Nb5ZnSi2 (space group I4/mcm, No. 140) by r²SCAN -> magnetic moment per atom 0.00 μB per atom
FePdGe2 (space group P21/m, No. 11) by r²SCAN -> magnetic moment per atom 0.00 μB per atom
K2AgP (space group Cmcm, No. 63) by r²SCAN -> magnetic moment per atom 0.00 μB per atom
KLiNiO2 (space group P4/nmm) by r²SCAN -> magnetic moment per atom 0.00 μB per atom
Ta4NiSi (space group P4/mcc) by r²SCAN -> magnetic moment per atom 0.00 μB per atom
CoMnTc2O6 (space group R3, No. 146) by r2SCAN+U -> magnetic moment per atom 0.20 μB per atom
RhSiP (space group F-43m, No. 216) by GGA-PBEsol -> magnetic moment per atom 0.00 μB per atom
YPt4Al4 (space group P63/mmc) by GGA-PBEsol -> magnetic moment per atom 0.00 μB per atom
LiSr2NCl2 (space group P-3m1, No. 164) by r²SCAN -> magnetic moment per atom 0.00 μB per atom
Ca3AgOsO6 (space group R-3c, No. 167) by r²SCAN -> magnetic moment per atom 0.00 μB per atom
TlCrSn2Se6 (space group P-31m) by r2SCAN+rVV10 -> magnetic moment per atom 0.00 μB per atom
vanadium fluorophosphate (V(PO4)F) (space group C2/c, No. 15) by r2SCAN+U (remark: the magnetic order is undecided) -> magnetic moment per atom 0.14 μB per atom